{"formula": "In2Ti5N3 (indium titanium nitride)", "sg": "#166", "xc": "PBEsol", "volume of the conventional unit cell (hexagonal axes, 30 atoms) [Å³]": 391.5}
{"formula": "As1 Mn2 Na1 Te1", "sg": "#156", "xc": "r2SCAN+rVV10", "volume of the conventional unit cell [Å³]": 119.8, "number of atoms in the cell": 5, "volume per atom [Å³]": 23.95}
{"formula": "WC-type zirconium monotelluride", "xc": "r2SCAN+rVV10", "volume of the conventional unit cell [Å³]": 47.96, "number of atoms in the cell": 2}
{"formula": "NiAl", "sg": "Pmmn", "xc": "PET-OMat-S (machine-learned potential)", "volume of the conventional unit cell [Å³]": 50.07, "number of atoms in the cell": 4}
{"formula": "Al3 As1 B4 N6", "sg": "#160", "xc": "TPSS", "volume of the conventional unit cell (hexagonal axes, Z = 3) [Å³]": 379.9}
{"formula": "MgZnGe2O6", "sg": "Cm", "xc": "rigid-ion Morse (force field)", "volume of the conventional unit cell [Å³]": 218.8, "number of formula units Z": 2, "volume per atom [Å³]": 10.94}
{"formula": "GaB2 (gallium boride)", "sg": "#191", "xc": "r2SCAN", "volume of the conventional unit cell [Å³]": 28.08, "number of formula units Z": 1, "volume per atom [Å³]": 9.360}
{"formula": "cubic germanium(II) telluride", "sg": "#225", "xc": "revPBE", "volume of the conventional unit cell [Å³]": 222.1, "number of formula units Z": 4}
{"formula": "Zn2LaS3", "sg": "P-3m1", "xc": "r2SCAN+SOC", "volume of the conventional unit cell (Z = 1) [Å³]": 116.0}
{"formula": "half-Heusler MgAuSn", "sg": "F-43m", "xc": "PBEsol", "volume of the conventional unit cell [Å³]": 264.2, "number of formula units Z": 4}
{"formula": "LiFeAs", "sg": "P4/nmm", "xc": "r2SCAN", "volume of the conventional unit cell (Z = 2) [Å³]": 94.44}
{"formula": "Ac1 Cs1 O1 Se1", "sg": "#160", "xc": "r2SCAN", "volume of the conventional unit cell (hexagonal axes, 12 atoms) [Å³]": 366.3}